First-principles data

Ag2MgGeTe4 [I-4, no. 82] (temperature: 900, bands: hse06, carriers: electrons, doping: 19) was studied in AMSET without the carriers' screening of phonons (r2SCAN's bands fitted to HSE06's, with spin-orbit coupling), where its ratio of POP to total scattering rate for electrons in the pristine crystal at T = 900 K equals 82 %, its polar optical phonon scattering rate of electrons in the pure crystal at 900 K equals 80.8 per ps, its electrical conductivity at an electron concentration of 10¹⁹ cm⁻³ and 900 K (AMSET) equals 47 S/cm and its thermoelectric power from AMSET for 10¹⁹ electrons/cm³ at 900 K equals -367 μV K⁻¹.